At the WC level, AlB2-type yttrium diboride in P6/mmm shows a unit cell volume of 35.66 Å³ and a number of atoms in the cell of 3.